Calculated properties

With HSE06+D3, we obtain for CS$_{2}$ (space group Pbcn) a d$_{max}$ from C to its first coordination shell of 1.542 angstrom.